DFT results

When ScTaN2 (P63/mmc) is calculated with r²SCAN, the G-modulus is 212 GPa and the Young's modulus (Y) is 512 GPa.

We ran r²SCAN on Y$_2$ON (C2/c) and found that its G-modulus is 114 GPa, its Young's modulus (Y) is 277 GPa, its Poisson's ratio σ is 0.22, its ρ$_{calc}$ is 6.08 g/cm3, its bulk modulus is 165 GPa and its universal elastic anisotropy index is 0.09.

When Gd$_3$CuO$_6$ (P$\bar{1}$) is calculated with r2SCAN+U, the G-modulus is 59 GPa and the Young's modulus (Y) is 155 GPa.

When Tm$_2$GeTe (R$\bar{3}$m) is calculated with r2SCAN+rVV10, the G-modulus is 48 GPa and the Young's modulus (Y) is 116 GPa.

We ran r²SCAN on MgHfCu$_2$ (Fm$\bar{3}$m) and found that its G-modulus is 58.8 GPa, its Young's modulus (Y) is 151 GPa, its Poisson's ratio σ is 0.28, its ρ$_{calc}$ is 8.76 g/cm3, its bulk modulus is 116 GPa and its universal elastic anisotropy index is 0.67.

We ran r2SCAN+U on LiFeGe$_2$O$_6$ (C2/c) and found that its G-modulus is 52 GPa and its Young's modulus (Y) is 132 GPa.

When Ca$_2$Cu$_2$Si$_3$ (Cmcm) is calculated with r²SCAN, the G-modulus is 58.1 GPa, the Young's modulus (Y) is 141 GPa, the Poisson's ratio σ is 0.22, the ρ$_{calc}$ is 3.87 g/cm3, the bulk modulus is 82.5 GPa and the universal elastic anisotropy index is 0.07.

When Rh$_2$Al (Cmcm) is calculated with r²SCAN, the G-modulus is 84.0 GPa, the Young's modulus (Y) is 224 GPa, the Poisson's ratio σ is 0.33, the ρ$_{calc}$ is 9.55 g/cm3, the bulk modulus is 226 GPa and the universal elastic anisotropy index is 1.3.

When Ag$_6$Zn$_5$Al (Cmmm) is calculated with r²SCAN, the G-modulus is 27.6 GPa, the Young's modulus (Y) is 76.4 GPa, the Poisson's ratio σ is 0.38, the ρ$_{calc}$ is 8.90 g/cm3, the bulk modulus is 109 GPa and the universal elastic anisotropy index is 12.

When Ho$_3$Ru$_2$Ge$_3$ (Cmcm) is calculated with r²SCAN, the G-modulus is 62.4 GPa, the Young's modulus (Y) is 158 GPa, the Poisson's ratio σ is 0.27, the ρ$_{calc}$ is 9.65 g/cm3, the bulk modulus is 113 GPa and the universal elastic anisotropy index is 0.16.

When CaB$_4$ (calcium tetraboride) (Pnma) is calculated with r²SCAN, the G-modulus is 139 GPa and the Young's modulus (Y) is 321 GPa.

When BaGaAsO (P6$_3$mc) is calculated with r²SCAN, the G-modulus is 31.7 GPa, the Young's modulus (Y) is 80.5 GPa, the Poisson's ratio σ is 0.27, the ρ$_{calc}$ is 5.37 g/cm3, the bulk modulus is 58.1 GPa and the universal elastic anisotropy index is 0.04.

When YInSe2 (R-3m) is calculated with r2SCAN+rVV10, the G-modulus is 25 GPa and the Young's modulus (Y) is 63 GPa.

We ran r2SCAN+rVV10 on Sr$_3$Zn$_2$As$_4$ (C2/m) and found that its G-modulus is 34.0 GPa, its Young's modulus (Y) is 84.1 GPa, its Poisson's ratio σ is 0.24, its ρ$_{calc}$ is 5.21 g/cm3, its bulk modulus is 53.3 GPa and its universal elastic anisotropy index is 0.26.

We ran r²SCAN on TiNb3 (P2/m) and found that its G-modulus is 34 GPa and its Young's modulus (Y) is 96 GPa. In the lab, Ti0.25Nb0.75 (alloy, Im-3m) shows a Young's modulus of 104 GPa (298 K, dynamic impact).

When Co8(HPO2Cl)(H2PO2)7Cl8·8H2O (P1) is calculated with r2SCAN+U+rVV10, the G-modulus is 10 GPa and the Young's modulus (Y) is 27 GPa.